| Compound | Space group | Case | Functional | Remark | Result |
|---|---|---|---|---|---|
| HfTi7MnB18 | C2 | - | r2SCAN+DMFT at 600 K with a fixed double counting | - | minimum of the magnetic-ion character at the VBM and at the CBM (DMFT, 0 if gapless or if the gap is set by a wide band) 0.00 % |
| Ti0.5Zr0.5Si2 | Cmcm | randomly mixed alloy | r2SCAN | - | enthalpy of mixing 29.2 meV atom⁻¹; mixing enthalpy interaction parameter 0.350 eV per shared site; ρ 4.48 g cm⁻³; relative volume of mixing ΔV_mix/V_Vegard 0.7 % |
| ordered CdTe0.2Se0.8 | P3m1 | Zn interstitial | a hydrogen-like model (on r2SCAN+rVV10's band mass) | a hydrogen-like estimate | donor level below the CBM 0.02 eV; trap depth of the deepest defect level, relative to the nearest band edge 0.07 eV |
| Sn2Sc2Te5 | P-3m1 | - | rVV10 | - | lowest zone-center optical phonon frequency (negative if imaginary) 31.94 cm-1 |
| Nb5GaGe2 | I4/mcm | - | r2SCAN | - | unscreened Drude plasma energy 2.55 eV; lowest plasmon excitation energy 19.66 eV; solar absorptivity of the opaque material 44 %; daylight transmittance of a 10 nm film 22 %; width of the photon-energy range with hyperbolic dispersion 0.00 eV; average interband dielectric loss factor ε″ over the 800–2500 nm band 42 |
| Li2CdSiSe4 | Pna21 | - | HSE06 | - | computed electronic band gap 3.26 eV |
| La3BiO4Se3 | Amm2 | - | r2SCAN | - | CBM effective mass 0.31 m_0 |
| La3P2 | R-3m | - | r2SCAN+rVV10 | - | ρλ along the worst axis 276 ×10⁻¹⁶ Ω m² |
| LiSbSiO5 | C2/c | - | r2SCAN | - | electron effective mass m_n* (density of states) 0.47 m_0; electron effective density of states (Nc) at 300 K 8.1e+18 cm⁻³; energy separation to the next conduction band 3.06 eV; hole effective mass m_h* 2.5 m_0; m*_DOS,h 4.5 m_0; effective density of states in the valence band at 300 K 2.4e+20 cm⁻³ |
| monolayer MoSe2 on Ti(11-20) | - | - | r2SCAN+rVV10 | the sheet didn't stay whole | ideal work of separation (unrelaxed) 3.621 J/m²; monolayer–substrate separation 1.964 Å; contact work function 3.288 eV; sheet-induced vacuum level shift 1.423 eV |
| Hf3Zr4Co2 | C2/m | - | r2SCAN | - | density of states at the Fermi level 0.94 per eV per atom |
| TiPoO4 | Pnna | - | r2SCANh | without LO-TO splitting | highest phonon wavenumber at q = 0 (without LO–TO splitting) 784 cm-1 |